First-principles data

With DFT (PBEsol), we obtain for the (10-11) facet of CaCd$_{2}$Sb$_{2}$ [#164] (film thickness 10.6 Å) a mean nearest-neighbour distance of 2.867 Å, a film thickness t from the outermost nuclear positions of 10.60 Å and a shortest interatomic distance of 2.775 Å.
With r2SCAN+rVV10, we obtain for YFeBr [P-3m1] (no spin) a calculated density of 5.42 g/cm³, an E$_{coh}$ per atom of 4.44 eV atom⁻¹ and a DOS at the Fermi level of 0.799 per eV per atom.